{"compound": "Sr2Pd4AuBi3", "space_group": "P-4m2", "method": "r2SCAN+rVV10", "occupation n_6p per Bi atom": 3.7, "barycentre of the filled part of the Bi 6p band referenced to the Fermi energy [eV]": -3.06}